Calculated properties

InLi₂MnSe₄ (P2/m) by DFT-PBEsol → E<sub>form</sub> -0.73 eV per atom
Cr<sub>8</sub>TiMo<sub>7</sub>F<sub>48</sub> (chromium titanium molybdenum fluoride) (R-3) by r²SCAN+U → net spin moment 0.06 μB/atom
Tl<sub>2</sub>Te (thallium telluride) (C2/c) by B3LYP (remark: it relaxed far from the starting structure) → calculated energy band gap 1.73 eV
intermetallic Zr<sub>7</sub>Mo (P4/mmm) by PET-OMAD-S (machine-learned potential) → lowest optical phonon frequency at Γ (imaginary shown as negative) 63.47 cm⁻¹
C<sub>14</sub>H<sub>15</sub>BrN<sub>2</sub>O (P2<sub>1</sub>) by hybrid DFT (HSE06) → calculated direct band gap 5.05 eV, calculated E<sub>gap</sub> with SO coupling 5.04 eV
Zr<sub>2</sub>CuAs<sub>4</sub> (zirconium copper arsenide) (P-4m2) by DFT (r2SCAN) (remark: metallic, and in good metals electrons carry most of the heat) → electronic thermal conductivity κ<sub>e</sub> at 300 K estimated using the Wiedemann-Franz law 40 W/m-K, K/μ 1.92, longitudinal sound velocity 5.26 km s⁻¹, transverse sound velocity 2.92 km s⁻¹, average speed of sound 3.25 km s⁻¹, T<sub>D</sub> 365 K, minimum lattice thermal conductivity 0.88 W/m-K
YPSe2S2 (P-1), at 300 K by r²SCAN+rVV10 → percentage ratio of third-order to harmonic forces under classical thermal sampling 17, percentage share of four-phonon interactions in the scattering of heat-conducting phonons 7, wave-like tunneling share of κ<sub>L</sub> in percent 4
Ba<sub>4</sub>Nb<sub>2</sub>TeO<sub>12</sub> (R3m) by DFT (r2SCAN) → Frohlich constant for electrons 3.82, electron polaron stabilization energy 235 meV, hole Fröhlich parameter α<sub>h</sub> 6.99, average LO phonon energy 59 meV
Sr<sub>2</sub>PdAs<sub>3</sub> (strontium palladium arsenide) (Fmmm) by r²SCAN+rVV10 → CIELAB lightness L* 70, redness (a*) -4, CIELAB yellow-blue coordinate b* -3, C* value in CIELAB color space 5
Al4P3As (I-42m), +2.4% uniaxial strain along [001] by DFT-PBEsol → mean atomic volume 21.2 Å³/atom
ZnTe(100)/cubic CuI(100) stack, fit 2 by r²SCAN+rVV10 → separation work 1.20 J m⁻², shortest distance across the interface 2.51 Å, interface dipole potential -0.253 eV
YB<sub>6</sub>(110)/KMgF<sub>3</sub>(100) Schottky contact by r²SCAN+rVV10 with HSE06 band edges (remark: this method failed a lab check: a barrier's change between two metals on one substrate) → Schottky barrier Φ<sub>n</sub> 2.62 eV, Schottky barrier Φ<sub>p</sub> 7.17 eV